First-principles data

We ran DFT-r2SCAN on YRuSn3 (I4mm) and found that its ħω_p (intraband, unscreened) is 3.62 eV, its lowest bare plasma energy over all polarisations is 3.11 eV, its energy of the lowest plasmon mode is 14.67 eV, its solar absorptance at zero transmittance is 44 %, its visible light transmission (VLT) through a 10 nm film is 21 % and its width of the hyperbolic region is 0.00 eV.

We ran DFT-r2SCAN on LaRuAl5 (P4/mmm) and found that its ħω_p (intraband, unscreened) is 4.56 eV, its lowest bare plasma energy over all polarisations is 3.71 eV, its energy of the lowest plasmon mode is 15.01 eV, its solar absorptance at zero transmittance is 44 %, its visible light transmission (VLT) through a 10 nm film is 29 % and its width of the hyperbolic region is 0.00 eV.

When MnAu6Al (I4/mmm) is calculated with DFT-r2SCAN, the ħω_p (intraband, unscreened) is 6.89 eV, the lowest bare plasma energy over all polarisations is 6.48 eV, the LSPR quality factor −ε′/ε″ (λ = 633 nm) is 0.84, the solar absorptance at zero transmittance is 30 %, the visible light transmission (VLT) through a 10 nm film is 33 % and the width of the hyperbolic region is 0.00 eV.

When ScMg2TiCu4 (P4/mmm) is calculated with DFT-r2SCAN, the ħω_p (intraband, unscreened) is 4.61 eV, the lowest bare plasma energy over all polarisations is 4.52 eV, the energy of the lowest plasmon mode is 13.43 eV, the LSPR quality factor −ε′/ε″ (λ = 633 nm) is 0.20, the solar absorptance at zero transmittance is 40 % and the visible light transmission (VLT) through a 10 nm film is 36 %.

When Sc4Ni5Zn (P4/mmm) is calculated with DFT-r2SCAN, the ħω_p (intraband, unscreened) is 5.23 eV, the lowest bare plasma energy over all polarisations is 4.37 eV, the energy of the lowest plasmon mode is 13.12 eV, the LSPR quality factor −ε′/ε″ (λ = 633 nm) is 0.14, the solar absorptance at zero transmittance is 41 % and the visible light transmission (VLT) through a 10 nm film is 41 %.

When TlCu3S3 (Pm-3n) is calculated with DFT-r2SCAN, the ħω_p (intraband, unscreened) is 2.67 eV, the energy of the lowest plasmon mode is 13.82 eV, the solar absorptance at zero transmittance is 64 %, the visible light transmission (VLT) through a 10 nm film is 80 % and the average interband ε₂ between 800 and 2500 nm is 13.

When BaNiGa (P21/c) is calculated with DFT-r2SCAN, the ħω_p (intraband, unscreened) is 2.24 eV, the lowest bare plasma energy over all polarisations is 1.78 eV, the energy of the lowest plasmon mode is 10.24 eV, the solar absorptance at zero transmittance is 48 %, the visible light transmission (VLT) through a 10 nm film is 36 % and the width of the hyperbolic region is 0.00 eV.

We ran r2SCAN+rVV10 on LaO (P63/m) and found that its ħω_p (intraband, unscreened) is 1.53 eV, its lowest bare plasma energy over all polarisations is 1.12 eV, its energy of the lowest plasmon mode is 12.75 eV, its LSPR quality factor −ε′/ε″ (λ = 633 nm) is 0.45, its solar absorptance at zero transmittance is 60 % and its visible light transmission (VLT) through a 10 nm film is 62 %.

We ran DFT-r2SCAN on Y3MgCu8 (R3m) and found that its ħω_p (intraband, unscreened) is 3.75 eV, its lowest bare plasma energy over all polarisations is 3.38 eV, its energy of the lowest plasmon mode is 12.43 eV, its LSPR quality factor −ε′/ε″ (λ = 633 nm) is 0.52, its solar absorptance at zero transmittance is 35 % and its visible light transmission (VLT) through a 10 nm film is 33 %.

We ran DFT-r2SCAN on Ca7Mg6Si14 (P6/mmm) and found that its ħω_p (intraband, unscreened) is 2.53 eV, its lowest bare plasma energy over all polarisations is 1.25 eV, its energy of the lowest plasmon mode is 14.35 eV, its solar absorptance at zero transmittance is 55 %, its visible light transmission (VLT) through a 10 nm film is 27 % and its width of the hyperbolic region is 0.66 eV.

We ran DFT-r2SCAN on Eu2Ir2GeC (Immm) and found that its ħω_p (intraband, unscreened) is 3.28 eV, its lowest bare plasma energy over all polarisations is 1.12 eV, its energy of the lowest plasmon mode is 12.53 eV, its LSPR quality factor −ε′/ε″ (λ = 633 nm) is 0.30, its solar absorptance at zero transmittance is 51 % and its visible light transmission (VLT) through a 10 nm film is 50 %.

When ScPd4Cu (C2/m) is calculated with DFT-r2SCAN, the ħω_p (intraband, unscreened) is 4.38 eV, the lowest bare plasma energy over all polarisations is 3.47 eV, the energy of the lowest plasmon mode is 8.59 eV, the solar absorptance at zero transmittance is 41 %, the visible light transmission (VLT) through a 10 nm film is 20 % and the width of the hyperbolic region is 0.00 eV.

We ran r2SCAN+rVV10 on La4Te3 (I-43d) and found that its ħω_p (intraband, unscreened) is 1.18 eV, its energy of the lowest plasmon mode is 12.09 eV, its LSPR quality factor −ε′/ε″ (λ = 633 nm) is 1.2, its solar absorptance at zero transmittance is 43 %, its visible light transmission (VLT) through a 10 nm film is 65 % and its average interband ε₂ between 800 and 2500 nm is 50.

When MgNi7P2 (I4/mmm) is calculated with DFT-r2SCAN, the ħω_p (intraband, unscreened) is 3.83 eV, the lowest bare plasma energy over all polarisations is 3.76 eV, the energy of the lowest plasmon mode is 20.26 eV, the LSPR quality factor −ε′/ε″ (λ = 633 nm) is 0.34, the solar absorptance at zero transmittance is 39 % and the visible light transmission (VLT) through a 10 nm film is 25 %.

We ran DFT-r2SCAN on ScFe4B2 (Cmmm) and found that its ħω_p (intraband, unscreened) is 4.49 eV, its lowest bare plasma energy over all polarisations is 3.93 eV, its energy of the lowest plasmon mode is 19.21 eV, its LSPR quality factor −ε′/ε″ (λ = 633 nm) is 0.15, its solar absorptance at zero transmittance is 38 % and its visible light transmission (VLT) through a 10 nm film is 23 %.

When Ta3Nb2In (C2/m) is calculated with DFT-r2SCAN, the ħω_p (intraband, unscreened) is 2.49 eV, the lowest bare plasma energy over all polarisations is 2.43 eV, the energy of the lowest plasmon mode is 19.93 eV, the LSPR quality factor −ε′/ε″ (λ = 633 nm) is 0.13, the solar absorptance at zero transmittance is 39 % and the visible light transmission (VLT) through a 10 nm film is 22 %.

When Fe6Si (R-3m) is calculated with DFT-r2SCAN, the ħω_p (intraband, unscreened) is 5.43 eV, the lowest bare plasma energy over all polarisations is 4.72 eV, the energy of the lowest plasmon mode is 17.84 eV, the LSPR quality factor −ε′/ε″ (λ = 633 nm) is 0.17, the solar absorptance at zero transmittance is 38 % and the visible light transmission (VLT) through a 10 nm film is 26 %.

When TiTaNb4 (C2/m) is calculated with DFT-r2SCAN, the ħω_p (intraband, unscreened) is 6.41 eV, the lowest bare plasma energy over all polarisations is 5.35 eV, the energy of the lowest plasmon mode is 10.09 eV, the LSPR quality factor −ε′/ε″ (λ = 633 nm) is 0.33, the solar absorptance at zero transmittance is 31 % and the visible light transmission (VLT) through a 10 nm film is 27 %.

When Zr6MnSe2 (P-62m) is calculated with DFT-r2SCAN, the ħω_p (intraband, unscreened) is 2.64 eV, the lowest bare plasma energy over all polarisations is 1.85 eV, the energy of the lowest plasmon mode is 11.73 eV, the solar absorptance at zero transmittance is 41 %, the visible light transmission (VLT) through a 10 nm film is 20 % and the width of the hyperbolic region is 0.00 eV.

When BaCuF6 (R-3m) is calculated with DFT-r2SCAN, the ħω_p (intraband, unscreened) is 1.34 eV, the lowest bare plasma energy over all polarisations is 1.17 eV, the energy of the lowest plasmon mode is 0.86 eV, the energy width of the transparent range above the plasmon is 0.26 eV, the solar absorptance at zero transmittance is 85 % and the visible light transmission (VLT) through a 10 nm film is 79 %.

We ran DFT-r2SCAN on Ta6NiRh (Pm-3) and found that its ħω_p (intraband, unscreened) is 2.91 eV, its energy of the lowest plasmon mode is 21.30 eV, its LSPR quality factor −ε′/ε″ (λ = 633 nm) is 0.13, its solar absorptance at zero transmittance is 33 %, its visible light transmission (VLT) through a 10 nm film is 11 % and its average interband ε₂ between 800 and 2500 nm is 63.

We ran DFT-r2SCAN on Pd6Ag5Sb (Immm) and found that its ħω_p (intraband, unscreened) is 5.02 eV, its lowest bare plasma energy over all polarisations is 4.60 eV, its LSPR quality factor −ε′/ε″ (λ = 633 nm) is 0.55, its solar absorptance at zero transmittance is 35 %, its visible light transmission (VLT) through a 10 nm film is 31 % and its width of the hyperbolic region is 0.00 eV.

We ran DFT-r2SCAN on LaMgNi2 (P63/mmc) and found that its ħω_p (intraband, unscreened) is 3.35 eV, its lowest bare plasma energy over all polarisations is 2.96 eV, its energy of the lowest plasmon mode is 11.29 eV, its LSPR quality factor −ε′/ε″ (λ = 633 nm) is 0.16, its solar absorptance at zero transmittance is 41 % and its visible light transmission (VLT) through a 10 nm film is 26 %.

When Sr2IrCuIn4 (Amm2) is calculated with DFT-r2SCAN, the ħω_p (intraband, unscreened) is 3.77 eV, the lowest bare plasma energy over all polarisations is 3.16 eV, the energy of the lowest plasmon mode is 11.48 eV, the LSPR quality factor −ε′/ε″ (λ = 633 nm) is 0.19, the solar absorptance at zero transmittance is 41 % and the visible light transmission (VLT) through a 10 nm film is 32 %.

We ran DFT-r2SCAN on Nb4C2SbAs (P-6m2) and found that its ħω_p (intraband, unscreened) is 4.51 eV, its lowest bare plasma energy over all polarisations is 4.44 eV, its energy of the lowest plasmon mode is 20.82 eV, its LSPR quality factor −ε′/ε″ (λ = 633 nm) is 0.11, its solar absorptance at zero transmittance is 42 % and its visible light transmission (VLT) through a 10 nm film is 22 %.

We ran DFT-r2SCAN on Ag4Au4Sb (I4/mmm) and found that its ħω_p (intraband, unscreened) is 5.98 eV, its LSPR quality factor −ε′/ε″ (λ = 633 nm) is 0.94, its solar absorptance at zero transmittance is 28 %, its visible light transmission (VLT) through a 10 nm film is 28 %, its width of the hyperbolic region is 0.00 eV and its average interband ε₂ between 800 and 2500 nm is 45.

When YbAgGe (P-62m) is calculated with DFT-r2SCAN, the ħω_p (intraband, unscreened) is 2.86 eV, the lowest bare plasma energy over all polarisations is 2.50 eV, the solar absorptance at zero transmittance is 52 %, the visible light transmission (VLT) through a 10 nm film is 30 % and the average interband ε₂ between 800 and 2500 nm is 19.

When Pd2Pt8Al (Immm) is calculated with DFT-r2SCAN, the ħω_p (intraband, unscreened) is 4.18 eV, the lowest bare plasma energy over all polarisations is 3.53 eV, the energy of the lowest plasmon mode is 22.68 eV, the LSPR quality factor −ε′/ε″ (λ = 633 nm) is 0.75, the solar absorptance at zero transmittance is 26 % and the visible light transmission (VLT) through a 10 nm film is 18 %.

We ran DFT-r2SCAN on ZnAl (R-3m) and found that its ħω_p (intraband, unscreened) is 11.30 eV, its lowest bare plasma energy over all polarisations is 11.16 eV, its energy of the lowest plasmon mode is 14.82 eV, its LSPR quality factor −ε′/ε″ (λ = 633 nm) is 0.74, its solar absorptance at zero transmittance is 14 % and its visible light transmission (VLT) through a 10 nm film is 9 %.

When TiNbAlC (P-3m1) is calculated with DFT-r2SCAN, the ħω_p (intraband, unscreened) is 3.25 eV, the lowest bare plasma energy over all polarisations is 1.28 eV, the energy of the lowest plasmon mode is 17.90 eV, the solar absorptance at zero transmittance is 48 %, the visible light transmission (VLT) through a 10 nm film is 30 % and the width of the hyperbolic region is 0.01 eV.

We ran DFT-r2SCAN on Ti5Fe4In (P4/mmm) and found that its ħω_p (intraband, unscreened) is 4.03 eV, its lowest bare plasma energy over all polarisations is 3.03 eV, its energy of the lowest plasmon mode is 14.68 eV, its solar absorptance at zero transmittance is 44 %, its visible light transmission (VLT) through a 10 nm film is 23 % and its width of the hyperbolic region is 0.00 eV.

When Y6Te2S (C2/m) is calculated with r2SCAN+rVV10, the ħω_p (intraband, unscreened) is 2.41 eV, the lowest bare plasma energy over all polarisations is 1.59 eV, the energy of the lowest plasmon mode is 14.54 eV, the solar absorptance at zero transmittance is 52 %, the visible light transmission (VLT) through a 10 nm film is 36 % and the width of the hyperbolic region is 0.00 eV.